Computed values

r²SCAN+rVV10 gives cubic Cl$_{6}$CuRb$_{2}$Rh in Fm$\bar{3}$m, #225 a volume of the unit cell of 909.6 Å³, a number of atoms in the cell of 40 and a volume per atom of 22.74 Å³.